Within r2SCAN, ordered YZn<sub>2</sub>Ga<sub>0.5</sub>Al<sub>1.5</sub> [P-4m2] is found to have a volume-normalised absorption cross-section of a small spherical particle in water over 400–700 nm of 11 μm²/μm³ and a volume-normalised absorption cross-section of a small spherical particle in water over 700–1350 nm of 4.7 μm²/μm³.